Simulation summary

Pd4Pt5Ga4 (space group #87) was studied in r²SCAN, where its shortest Pd–Ga bond length equals 2.54 Å and its shortest Pt–Ga bond length equals 2.55 Å.

Within r²SCAN, HfTiB4 (space group #191) is found to have a shortest B–B bond length of 1.78 Å, a shortest Ti–B bond length of 2.39 Å and a shortest Hf–B bond length of 2.50 Å.

Within r²SCAN, PdAg4Sn (space group #12) is found to have a shortest Ag–Ag bond length of 2.75 Å and a shortest Pd–Sn bond length of 2.80 Å.

Na3LuBr6 (space group P-31c) was studied in r²SCAN+rVV10, where its shortest Lu–Br bond length equals 2.74 Å and its shortest Na–Br bond length equals 2.88 Å.

Within r²SCAN, ScRuZn (space group Imma) is found to have a shortest Zn–Zn bond length of 2.50 Å, a shortest Ru–Zn bond length of 2.58 Å and a shortest Sc–Ru bond length of 2.99 Å.

Within r²SCAN, half-Heusler NbIrSn is found to have a shortest Ir–Sn bond length of 2.69 Å and a shortest Nb–Ir bond length of 2.69 Å.

Sb3Te (space group #63) was studied in r²SCAN+rVV10, where its shortest Sb–Sb bond length equals 2.92 Å and its shortest Te–Te bond length equals 3.07 Å.

Within r²SCAN+U, Pb2PaMoO6 (space group #12) is found to have a shortest Pa–O bond length of 2.11 Å, a shortest Mo–O bond length of 2.13 Å and a shortest Pb–O bond length of 2.53 Å.